Simulation summary

With r2SCAN meta-GGA, we obtain for Fe₂IrZn (#123) a bulk modulus of 195 GPa.